DFT results

We ran DFT (r2SCAN) on Zr2Ni6Rh (C2/m) (remark: the magnetic order is undecided) and found that its total spin moment is 1.06 μB/formula unit.

When EuPdSi (P213, #198) is calculated with DFT (r2SCAN), the total magnetic moment is 6.97 μB per formula unit.

When Lu2Cu2In (P4/mbm, #127) is calculated with DFT (r2SCAN), the net magnetic moment is 0.00 μB per formula unit.

We ran DFT (r2SCAN) on Ca4N2F (R-3m, #166) and found that its total magnetic moment is 0.00 μB per formula unit.